Computed values

- YHBrI in P6₃mc: DD-PBE0 computed VBM–CBM gap 4.60 eV